Calculated properties

AuC4Nb8Sn3 in Imm2, No. 44 by PBEsol -> unit cell volume (Z = 2) 490.1 Å³
RuZnSb6 in C2/m by r2SCAN+rVV10 -> unit cell volume (32 atoms) 842.2 Å³
gallium phosphide in R-3m, No. 166 by PBE -> unit cell volume (hexagonal axes) 251.9 Å³, number of formula units Z 6
Ga4Ru3 in C2/m, No. 12 by PBEsol -> unit cell volume 226.4 Å³, number of atoms in the cell 14